Calculated properties

DFT (r2SCAN) gives ScZnInSn [Pmmm] a states at the Fermi level per eV per atom of its element (Sc 3d) of 0.72, a states at the Fermi level per eV per atom of its element (Zn 3d) of 0.009, a states at the Fermi level per eV per atom of its element (In 5s) of 0.094, a states at the Fermi level per eV per atom of its element (In 5p) of 0.32, a states at the Fermi level per eV per atom of its element (Sn 5s) of 0.095 and a states at the Fermi level per eV per atom of its element (Sn 5p) of 0.26.

r2SCAN+rVV10 shifted to the HSE06 gap gives K3TlCl4 [I4/mmm] a refractive index at 589 nm (across c) of 1.76 and a refractive index at 589 nm (along c) of 1.72.

DFT (LDA) predicts that a Sn dopant on a Pb site (Sn_Pb) in a sheet of Ca1 Cl2 O2 Pb2 (1/10 substitution) has a theoretical widest gap near the Fermi level of 2.476 eV and a theoretical gap between filled and empty levels of 2.476 eV.

hybrid DFT (HSE06) gives the Mo 3d5/2 XPS peak of Bi2 Mo1 O6 [Pca2₁, No. 29] a binding energy from the valence band top of 229.08 eV.

r2SCAN+rVV10 gives HfS2I2 [C2/m] a volume of 31.0 Å³ per atom.

DFT (r2SCAN) predicts that Pd3 Se2 [C2/c, No. 15] has a unscreened plasma energy of free electrons of 3.64 eV, a least unscreened plasma energy over polarisations of 3.40 eV, a lowest plasmon of 16.84 eV, a plasmonic quality −ε1/ε2 at 633 nm of 0.29, a sunlight absorbed by an opaque piece of 39 % and a daylight through a 10 nm film of 29 %.

DFT (r2SCAN) gives Mg3 N4 Ta1 [I4/mmm, No. 139] a largest atomic moment of 0.30 μB, a magnetisation of 0.13 T, a size of the spin polarisation at Fermi level of 79 % and a lead of parallel spins over the best other order of 18 meV per magnetic atom.

r2SCAN+U gives Ba3 Ga1 O9 Pu2 [P3, No. 143] an energy above hull of 23 meV/atom and a density of 8.10 g/cm³.

DFT (r2SCAN) gives In2 Te8 Zn5 [I-4m2, No. 119] a formation energy of -0.53 eV per atom.

HSEsol+SOC predicts that a (110)-oriented surface of Ag1 Au1 Pt1 Zn1 [P4mm, No. 99] (slab thickness = 8.1 Å) (remark: doubtful: it includes the strain energy of another functional's geometry) has a surface energy of 1.49 J/m².

DFT (r2SCAN) gives As1 Ge1 Hf2 [R-3m, No. 166] a mean Bader basin volume (Hf) of 14.4 Å³, a mean Bader basin volume (Ge) of 24.9 Å³ and a mean Bader basin volume (As) of 25.5 Å³.

DFT (r2SCAN) predicts that Cd1 Cs3 F9 Mg2 [P-3m1, No. 164] has an energy above hull of 26 meV/atom, a cohesive energy of 4.19 eV/atom and a density of 5.18 g/cm³.